When orthorhombic BiSbS₃ (space group Pnma) is calculated with r²SCAN+rVV10, harmonic, at constant volume, the r2SCAN harmonic phonon heat capacity at 298 K is 117.0 J/(mol K).
We ran PBEsol+DMFT on the (001) surface of Hf2Co4Ga3 (space group C2/m) (7.8 Å film) and found that its electronic specific-heat coefficient γ is 24.192 mJ/(mol K²).
When trigonal Ga₉As₈N (space group P31m) is calculated with r²SCAN, the E_hull is 87 meV/atom, the cohesive energy is 3.35 eV/atom, the D(EF) is 0.002 per eV per atom, the bare electronic specific heat coefficient γ is 0.11 mJ/(mol K²) and the ρ is 5.40 g/cm^3.
We ran PET-OMat, harmonic, on a structure that the potential relaxed and DFT didn't on trigonal Hf₂NbFe (space group P3̄m1) and found that its ω_upper/ω_lower of the lowest phonon gap (MLIP, 1 if none) is 1, its zero-point energy from a machine-learned potential is 25.3 meV/atom and its vibrational entropy at 298 K from a machine-learning potential is 153.2 J/(mol K).
When trigonal Nb₃TiC₂Ge₂ (space group P3m1) is calculated with PBEsol+DMFT, the electronic specific-heat coefficient γ is 11.888 mJ/(mol K²).
We ran r²SCAN on monoclinic Sc₂CoSi₂ (space group C2/m) and found that its E_hull is 2 meV/atom, its cohesive energy is 5.24 eV/atom, its D(EF) is 0.45 per eV per atom, its bare electronic specific heat coefficient γ is 5.30 mJ/(mol K²) and its ρ is 4.24 g/cm^3.
When orthorhombic Pt₃GeBi₂ (space group Cmcm) is calculated with r²SCAN, the E_hull is 44 meV/atom, the cohesive energy is 4.56 eV/atom, the D(EF) is 0.37 per eV per atom, the bare electronic specific heat coefficient γ is 5.22 mJ/(mol K²), the ρ is 14.32 g/cm^3 and the formation energy with SOC is -0.213 eV/atom.
When triclinic PbBiO(PO₄) (space group P1̄) is calculated with r²SCAN, the heat capacity at constant volume (50 K) is 47.2 J/(mol K), the heat capacity at constant volume (100 K) is 83.2 J/(mol K), the heat capacity at constant volume (200 K) is 124.0 J/(mol K), the heat capacity at constant volume (298 K) is 148.0 J/(mol K), the heat capacity at constant volume (600 K) is 180.0 J/(mol K) and the heat capacity at constant volume (1000 K) is 192.0 J/(mol K).
When BaPdPtGa (space group R3m) is calculated with r²SCAN, the E_hull is 42 meV/atom, the cohesive energy is 4.47 eV/atom, the D(EF) is 0.44 per eV per atom, the bare electronic specific heat coefficient γ is 4.12 mJ/(mol K²), the ρ is 8.95 g/cm^3 and the formation energy with SOC is -0.781 eV/atom.
We ran r²SCAN on orthorhombic Y₃CuAg (space group Cmcm) and found that its E_hull is 40 meV/atom, its cohesive energy is 4.01 eV/atom, its D(EF) is 0.57 per eV per atom, its bare electronic specific heat coefficient γ is 6.75 mJ/(mol K²) and its ρ is 5.91 g/cm^3.
We ran r²SCAN on La4Pd2O (space group I4/mmm) and found that its E_hull is 78 meV/atom, its cohesive energy is 5.12 eV/atom, its D(EF) is 0.82 per eV per atom, its bare electronic specific heat coefficient γ is 13.44 mJ/(mol K²) and its ρ is 7.10 g/cm^3.
When monoclinic Na₂CrNpSe₄ (space group P2/m) is calculated with r²SCAN, the E_hull is 71 meV/atom, the cohesive energy is 3.89 eV/atom, the D(EF) is 0.23 per eV per atom, the bare electronic specific heat coefficient γ is 4.32 mJ/(mol K²), the ρ is 5.65 g/cm^3 and the formation energy with SOC is -1.361 eV/atom.